DFT results

Formula & Symmetry & Method & Result \\
\hline
orthorhombic FeLaO3 & - & r2SCAN+U & root-mean-square displacement of oxygen atoms along a at 298 K 0.086 Å; u_rms(O) along b at 298 K 0.083 Å; root-mean-square displacement of oxygen along the c axis at 298 K 0.081 Å \\
MnO3Si clinopyroxene & - & r2SCAN+U & root-mean-square displacement of oxygen atoms along a at 298 K 0.084 Å; u_rms(O) along b at 298 K 0.100 Å; root-mean-square displacement of oxygen along the c axis at 298 K 0.086 Å \\
AlPSi & P3m1 & r2SCAN & root-mean-square displacement of aluminum along the c axis at 298 K 0.082 Å; root mean square atomic displacement (Al, ⊥ c, 298 K) 0.085 Å; root-mean-square displacement of silicon along the c axis at 298 K 0.079 Å; root mean square atomic displacement (Si, ⊥ c, 298 K) 0.078 Å; root-mean-square displacement of phosphorus along the c axis at 298 K 0.079 Å; root mean square atomic displacement (P, ⊥ c, 298 K) 0.080 Å \\
Sr2GdBiO6 & P21/c & r2SCAN & root-mean-square displacement of bismuth atoms along a at 298 K 0.057 Å; u_rms(Bi) along b at 298 K 0.056 Å; root-mean-square displacement of bismuth along the c axis at 298 K 0.057 Å; root-mean-square displacement of oxygen atoms along a at 298 K 0.094 Å; u_rms(O) along b at 298 K 0.095 Å; root-mean-square displacement of oxygen along the c axis at 298 K 0.097 Å \\
DyH3NiO7S & Pnma & r2SCAN+U & root-mean-square displacement of dysprosium atoms along a at 298 K 0.068 Å; u_rms(Dy) along b at 298 K 0.108 Å; root-mean-square displacement of dysprosium along the c axis at 298 K 0.078 Å; root-mean-square displacement of nickel atoms along a at 298 K 0.079 Å; u_rms(Ni) along b at 298 K 0.072 Å; root-mean-square displacement of nickel along the c axis at 298 K 0.077 Å \\
CdMgSSe & R3m & r2SCAN+rVV10 & root-mean-square displacement of magnesium along the c axis at 298 K 0.129 Å; root mean square atomic displacement (Mg, ⊥ c, 298 K) 0.121 Å; root-mean-square displacement of cadmium along the c axis at 298 K 0.139 Å; root mean square atomic displacement (Cd, ⊥ c, 298 K) 0.145 Å; root-mean-square displacement of selenium along the c axis at 298 K 0.121 Å; root mean square atomic displacement (Se, ⊥ c, 298 K) 0.130 Å \\
SrSn4 & Cmcm & r2SCAN & root-mean-square displacement of strontium atoms along a at 298 K 0.127 Å; u_rms(Sr) along b at 298 K 0.123 Å; root-mean-square displacement of strontium along the c axis at 298 K 0.118 Å; root-mean-square displacement of tin atoms along a at 298 K 0.130 Å; u_rms(Sn) along b at 298 K 0.139 Å; root-mean-square displacement of tin along the c axis at 298 K 0.134 Å \\
KP2S6Sm & P21 & r2SCAN & root-mean-square displacement of phosphorus atoms along a at 298 K 0.107 Å; u_rms(P) along b at 298 K 0.102 Å; root-mean-square displacement of phosphorus along the c axis at 298 K 0.116 Å; root-mean-square displacement of sulfur atoms along a at 298 K 0.125 Å; u_rms(S) along b at 298 K 0.125 Å; root-mean-square displacement of sulfur along the c axis at 298 K 0.131 Å \\
BaMg2O8V2 & R-3 & r2SCAN & root-mean-square displacement of barium along the c axis at 298 K 0.101 Å; root mean square atomic displacement (Ba, ⊥ c, 298 K) 0.102 Å; root-mean-square displacement of magnesium along the c axis at 298 K 0.094 Å; root mean square atomic displacement (Mg, ⊥ c, 298 K) 0.073 Å; root-mean-square displacement of vanadium along the c axis at 298 K 0.074 Å; root mean square atomic displacement (V, ⊥ c, 298 K) 0.066 Å \\
CaLaAsTe & R3m & r2SCAN+rVV10 & root-mean-square displacement of calcium along the c axis at 298 K 0.096 Å; root mean square atomic displacement (Ca, ⊥ c, 298 K) 0.103 Å; root-mean-square displacement of lanthanum along the c axis at 298 K 0.092 Å; root mean square atomic displacement (La, ⊥ c, 298 K) 0.085 Å; root-mean-square displacement of arsenic along the c axis at 298 K 0.094 Å; root mean square atomic displacement (As, ⊥ c, 298 K) 0.087 Å \\
La2O8Ti2Zn & P-4m2 & r2SCAN & root-mean-square displacement of oxygen along the c axis at 298 K 0.094 Å; root mean square atomic displacement (O, ⊥ c, 298 K) 0.085 Å \\
C9H14AgN5S3 & P63/m & r2SCAN+rVV10 & root-mean-square displacement of hydrogen along the c axis at 298 K 0.189 Å; root mean square atomic displacement (H, ⊥ c, 298 K) 0.217 Å; root-mean-square displacement of sulfur along the c axis at 298 K 0.179 Å; root mean square atomic displacement (S, ⊥ c, 298 K) 0.159 Å \\
Ba2La2CoTe2O12 & R-3 & r2SCAN+U & root-mean-square displacement of tellurium along the c axis at 298 K 0.063 Å; root mean square atomic displacement (Te, ⊥ c, 298 K) 0.056 Å; root-mean-square displacement of oxygen along the c axis at 298 K 0.096 Å; root mean square atomic displacement (O, ⊥ c, 298 K) 0.090 Å \\
Al2O11Se4 & Pc & r2SCAN & root-mean-square displacement of aluminum atoms along a at 298 K 0.073 Å; u_rms(Al) along b at 298 K 0.078 Å; root-mean-square displacement of aluminum along the c axis at 298 K 0.072 Å; root-mean-square displacement of selenium atoms along a at 298 K 0.082 Å; u_rms(Se) along b at 298 K 0.077 Å; root-mean-square displacement of selenium along the c axis at 298 K 0.081 Å \\
CuZn2(PO4)2 & P-1 & r2SCAN & root-mean-square displacement of copper atoms along a at 298 K 0.067 Å; u_rms(Cu) along b at 298 K 0.079 Å; root-mean-square displacement of copper along the c axis at 298 K 0.098 Å; root-mean-square displacement of zinc atoms along a at 298 K 0.086 Å; u_rms(Zn) along b at 298 K 0.086 Å; root-mean-square displacement of zinc along the c axis at 298 K 0.088 Å \\
Al10Ba3O20Pt & C2/m & r2SCAN & root-mean-square displacement of barium atoms along a at 298 K 0.083 Å; u_rms(Ba) along b at 298 K 0.097 Å; root-mean-square displacement of barium along the c axis at 298 K 0.100 Å; root-mean-square displacement of platinum atoms along a at 298 K 0.058 Å; u_rms(Pt) along b at 298 K 0.051 Å; root-mean-square displacement of platinum along the c axis at 298 K 0.046 Å \\